hexagonal manganese cobalt germanide Mn$_2$CoGe$_2$ [P-6m2, #187] was studied in r²SCAN, where its formation energy equals -0.17 eV/atom.